Computed values

PbMg₂S₃ (#156) by MS0 => cell volume V 157.2 Å³, number of atoms in the cell 6
HgInPSe (#160) by DFT-PBEsol => cell volume V (hexagonal axes, Z = 3) 322.6 Å³
Hf₃PtS₂Se₆ (#10) by PET-OMat-S+D3(BJ) (machine-learned potential) => cell volume V 273.1 Å³, number of formula units Z 1, volume per atom 22.76 Å³
Mg5Cd3Se8 (P222) by PET-MAD-S 1.6 (machine-learned potential) => cell volume V 435.2 Å³, number of formula units Z 1
Ag₂ZnSiS₄ (#7) by DFT-PBEsol => cell volume V (16 atoms) 323.0 Å³
Pb₆LaO₇Cl (#12) by r²SCAN+rVV10 => cell volume V 1228 Å³, number of atoms in the cell 60
MgPtRhIn (#216) by DFT (r2SCAN) => cell volume V 256.7 Å³, number of formula units Z 4
MgHg₂Hf₃Ti₃Ag₃ (#35) by hybrid DFT (HSE06) => cell volume V 462.9 Å³, number of formula units Z 2
CsKSnI (#216) by r²SCAN+rVV10 => cell volume V 3130 Å³, number of formula units Z 16
Ti₄GeN₂ (#63) by DFT (r2SCAN) => cell volume V 344.7 Å³, number of atoms in the cell 28, volume per atom 12.31 Å³
Mn₇O₆Br₂ (#115) by r²SCAN+U => cell volume V (15 atoms) 243.0 Å³
ramsdellite MnO2 (Pnma) by MACE-MPA-0 (machine-learned potential) => cell volume V (Z = 4) 128.6 Å³
MnPdNiIn (#216) by PET-OMat-S (machine-learned potential) => cell volume V (Z = 4) 244.1 Å³
Ga3AlN4 (Cm) by DFT (LDA) => cell volume V (16 atoms) 173.0 Å³
α-thorium silicate by DFT (r2SCAN) => cell volume V 323.7 Å³, number of formula units Z 4
Sr₁₃Nd₃Al₈Ta₈O₄₈ (#216) by DFT (r2SCAN) => cell volume V (320 atoms) 3776 Å³, volume per atom 11.80 Å³
lanthanum copper oxyselenide (LaCuOSe) (#129) by HSEsol => cell volume V (8 atoms) 140.8 Å³
K₃CdB₅O₁₀ (#14) by LAK => cell volume V 1021 Å³, number of atoms in the cell 76, volume per atom 13.44 Å³
AlScN₂ (#123) by RPBE => cell volume V 41.62 Å³, number of formula units Z 1
LiMgAu₂ (#225) by DFT (r2SCAN) => cell volume V (16 atoms) 260.3 Å³
tetragonal BaO2 (I4/mmm) by BEEF-vdW => cell volume V 103.9 Å³, number of formula units Z 2
EuGeBr (#164) by r²SCAN+rVV10 => cell volume V (Z = 2) 170.9 Å³
AgPuH₂Cl₈ (#2) by r²SCAN+rVV10 => cell volume V (Z = 1) 288.7 Å³
CaGa (#63) by DFT-PBEsol => cell volume V (Z = 4) 198.4 Å³